First-principles data

Formula, Space group, System, Method, Remark, Result
MnFe2Ni2(0001) surface, R-3m, slab thickness = 4.0 Å, HISS, -, calculated bandgap energy 0.00 eV
Ag2MgSnTe4, I-42m, -, r2SCAN+rVV10, -, bulk modulus B 43 GPa
BaAg2Au2, I4/mmm, -, DFT (r2SCAN), -, Ba 5d PDOS at EF (states/eV/Ba atom) 0.53; Ag 4d PDOS at EF (states/eV/Ag atom) 0.047; Au 5d PDOS at EF (states/eV/Au atom) 0.058
NiScGaO4, Imma, -, r2SCAN+U, -, Weiss temperature -14 K
Fe8Al2Si(51-1) surface, C2/m, Fe8Al2Si termination above Fe8Al2Si, DFT (r2SCAN), -, vertical relaxation of surface aluminum (negative towards the centre of the slab) 0.19 Å; vertical relaxation of surface silicon (negative towards the centre of the slab) -0.01 Å
Ce6AmO12, R-3, -, r2SCAN+U, -, density of states at the Fermi level 1.16 per eV per atom
Ti4NbNi5Sn5, R3m, -, DFT (r2SCAN), -, unscreened free-electron (Drude) plasma energy 1.65 eV; minimum unscreened plasma energy over polarizations 1.00 eV; energy of the lowest plasmon mode 15.66 eV; total solar absorptance of an opaque surface 50 %; daylight transmission at 10 nm thickness 15 %; bandwidth of hyperbolic dispersion 0.00 eV
Ca2LaYSe4, P2/m, -, r2SCAN+rVV10, -, average QTAIM charge of Ca 1.44 e; average QTAIM charge of La 1.57 e; average QTAIM charge of Y 1.76 e; average QTAIM charge of Se -1.55 e
RuGe2, C2/m, -, PET-OMat-S (machine-learned potential), -, frequency of the lowest Γ-point optical mode (negative values denote imaginary frequencies) 115.4 cm⁻¹
"a-La2O3-TiO2-ZrO2-Sc2O3 (33.1 mol% TiO2, 23 mol% ZrO2 and 8.6 mol% Sc2O3, balance La2O3)", -, -, r2SCAN+rVV10, a learned potential made the glass, Cahill-Pohl minimum thermal conductivity at room temperature 0.88 W m⁻¹ K⁻¹; Cahill-Pohl minimum thermal conductivity at high temperature 0.98 W m⁻¹ K⁻¹; longitudinal sound speed cL 5.18 km/s; shear wave velocity 2.58 km/s
Ti2Ge, P-62m, -, DFT (r2SCAN), -, average QTAIM atomic volume of Ti 12.4 Å^3; average QTAIM atomic volume of Ge 24.0 Å^3
SrAg2SnSe3S(1-11) surface, P1, "SeS termination above SrAg2Sn, from the bulk band edges", r2SCAN+rVV10, -, surface electron affinity 4.69 eV
ZrNi2Zn3, P6/mmm, -, DFT (PBEsol), -, E_form -0.36 eV/atom
BaSr2GaO4F, I4/mcm, "oxygen-site vacancy, at the defect's most favorable μ limit", r2SCAN with HSE06 band edges, further charges may be stable, E_form (EF at midgap) 1.02 eV
neodymium oxybromide (NdOBr), P4/nmm, -, DFT (r2SCAN), -, electron Fröhlich coupling constant 2.86; polaron binding energy E_pol (electron) 108 meV; electron-polaron mass m_pol 1.4 m_0; dimensionless Fröhlich hole–phonon coupling constant 4.33; hole polaron binding energy 169 meV
CO2, R-3c, (01-15) surface, r2SCAN+rVV10, -, surface formation energy 0.13 J/m^2
Cs5HF4, C2/m, -, PET-MAD-S 1.6 (machine-learned potential), -, E_form -2.35 eV/atom
NaBa4CuO4(CO3)2, I-42m, -, r2SCAN+SOC, -, intrinsic Seebeck coefficient along the a axis at 900 K -277 μV K⁻¹; intrinsic Seebeck coefficient along the c axis at 900 K 1265 μV K⁻¹
BeSi3 on top of amorphous ZrO2, -, -, DFT (r2SCAN), a learned potential made the glass; this method failed a lab check: effective work function on HfO₂, "Φm,eff 3.74 eV"
CuTh2(PO4)3(100) surface, C2/c, "half a layer of O termination above P, from the bulk band edges", DFT (r2SCAN), -, surface electron affinity 2.32 eV
Sr3Al2WO9, P-3m1, holes, HSE06+SOC, -, absolute Seebeck coefficient S(T = 300 K) at doping level N = 1e+18 cm⁻³ 588 μV K⁻¹; absolute Seebeck coefficient S(T = 300 K) at doping level N = 1e+19 cm⁻³ 392 μV K⁻¹; absolute Seebeck coefficient S(T = 300 K) at doping level N = 1e+20 cm⁻³ 218 μV K⁻¹; absolute Seebeck coefficient S(T = 300 K) at doping level N = 1e+21 cm⁻³ 121 μV K⁻¹
BaLaAuTe2Se, Cmcm, hole transport, HSE06+SOC, -, max. power factor/τ (T = 300 K) 4.0 ×10¹⁰ W/(m K² s); max. power factor/τ (T = 600 K) 12 ×10¹⁰ W/(m K² s); max. power factor/τ (T = 900 K) 22 ×10¹⁰ W/(m K² s)
Sn3S4, C2/m, at 300 K, r2SCAN+rVV10, -, frequency at which the normalised accumulated lattice thermal conductivity reaches 50% 44 cm⁻¹; frequency at which the normalised accumulated lattice thermal conductivity reaches 90% 144 cm⁻¹
NaPd2Ge2, I4/mmm, -, DFT (r2SCAN), -, main component Vzz of the EFG tensor at Na -0.27 ×10²¹ V/m²; EFG asymmetry (Na) 0.00; magnitude of CQ(Na) 0.686 MHz; highest ν_NQR(Na) 0.343 MHz; main component Vzz of the EFG tensor at Pd 2.60 ×10²¹ V/m²; EFG asymmetry (Pd) 0.00